With r2SCAN meta-GGA, we obtain for Al2SiTe (#122) a lattice thermal conductivity in its best direction at 300 K by the Boltzmann equation in r2SCAN of 16.35 W/(m K) and a share of the lattice thermal conductivity in r2SCAN at 300 K that is left in grains of 50 nm of 28.2 %.
Calculations on stannite Cu2ZnSiTe4 (#121) (temperature: 300, grain: 1) with r2SCAN meta-GGA yield a lattice thermal conductivity in its best direction at 300 K by the Boltzmann equation in r2SCAN of 9.28 W/(m K), a mean lattice thermal conductivity with one isotope of each element at 300 K by the Boltzmann equation in r2SCAN of 8.87 W/(m K), a share of the heat-carrying phonons' scattering that is by four-phonon collisions at 300 K by the Boltzmann equation in r2SCAN of 15.1 %, a free path beyond which half of the heat is carried at 300 K by the Boltzmann equation in r2SCAN of 144.0 nm, a lattice thermal conductivity along a at 300 K by the Boltzmann equation in r2SCAN of 9.28 W/(m K) and a lattice thermal conductivity along b at 300 K by the Boltzmann equation in r2SCAN of 9.28 W/(m K).
With r2SCAN+rVV10, we obtain for CdI2-type MgBr2 (P-3m1) a lattice thermal conductivity in its best direction at 300 K by the Boltzmann equation in r2SCAN of 6.19 W/(m K).
With r2SCAN meta-GGA, we obtain for KNaLiP7 (P-1) (temperature: 300) a lattice thermal conductivity in its best direction at 300 K by the Boltzmann equation in r2SCAN of 0.91 W/(m K), a mean lattice thermal conductivity with one isotope of each element at 300 K by the Boltzmann equation in r2SCAN of 0.76 W/(m K), a share of the heat-carrying phonons' scattering that is by four-phonon collisions at 300 K by the Boltzmann equation in r2SCAN of 13.0 %, a free path beyond which half of the heat is carried at 300 K by the Boltzmann equation in r2SCAN of 11.4 nm, a lattice thermal conductivity along a at 300 K by the Boltzmann equation in r2SCAN of 0.73 W/(m K) and a lattice thermal conductivity along b at 300 K by the Boltzmann equation in r2SCAN of 0.81 W/(m K).
Calculations on LiLuTeS (#156) with r2SCAN meta-GGA yield a lattice thermal conductivity in its best direction at 300 K by the Boltzmann equation in r2SCAN of 11.73 W/(m K).
Calculations on Be9Si3N10 (#6) (temperature: 300) with r2SCAN+rVV10 yield a lattice thermal conductivity in its best direction at 300 K by the Boltzmann equation in r2SCAN of 25.01 W/(m K), a mean lattice thermal conductivity with one isotope of each element at 300 K by the Boltzmann equation in r2SCAN of 19.08 W/(m K), a share of the heat-carrying phonons' scattering that is by four-phonon collisions at 300 K by the Boltzmann equation in r2SCAN of 7.9 %, a free path beyond which half of the heat is carried at 300 K by the Boltzmann equation in r2SCAN of 38.1 nm, a lattice thermal conductivity along a at 300 K by the Boltzmann equation in r2SCAN of 17.00 W/(m K) and a lattice thermal conductivity along b at 300 K by the Boltzmann equation in r2SCAN of 25.01 W/(m K).
With r2SCAN meta-GGA, we obtain for Cu2Al2Se3S (#5) a lattice thermal conductivity in its best direction at 300 K by the Boltzmann equation in r2SCAN of 6.06 W/(m K).
Calculations on BeIn2O4 (#62) with r2SCAN meta-GGA yield a lattice thermal conductivity in its best direction at 300 K by the Boltzmann equation in r2SCAN of 15.82 W/(m K).
With r2SCAN meta-GGA, we obtain for Rb2PdO2 (#71) a lattice thermal conductivity in its best direction at 300 K by the Boltzmann equation in r2SCAN of 11.76 W/(m K).
Calculations on MgAl2SiN4 (#31) (temperature: 300) with r2SCAN meta-GGA yield a lattice thermal conductivity in its best direction at 300 K by the Boltzmann equation in r2SCAN of 105.28 W/(m K), a mean lattice thermal conductivity with one isotope of each element at 300 K by the Boltzmann equation in r2SCAN of 105.96 W/(m K), a share of the heat-carrying phonons' scattering that is by four-phonon collisions at 300 K by the Boltzmann equation in r2SCAN of 1.9 %, a free path beyond which half of the heat is carried at 300 K by the Boltzmann equation in r2SCAN of 248.1 nm, a lattice thermal conductivity along a at 300 K by the Boltzmann equation in r2SCAN of 101.63 W/(m K) and a lattice thermal conductivity along b at 300 K by the Boltzmann equation in r2SCAN of 97.24 W/(m K).
Calculations on TlIn5S6 (#11) with r2SCAN+rVV10 yield a lattice thermal conductivity in its best direction at 300 K by the Boltzmann equation in r2SCAN of 0.96 W/(m K).
With r2SCAN meta-GGA, we obtain for Mg2SnGeN4 (#31) a lattice thermal conductivity in its best direction at 300 K by the Boltzmann equation in r2SCAN of 58.93 W/(m K).